Ta2VC3 [P-3m1] by DFT (r2SCAN) => α_sol (flat surface) 40 %, visible light transmission (VLT) at 200 nm film thickness 0.00 %, −ε′/ε″ (555 nm) 0.00, R at 555 nm 45 %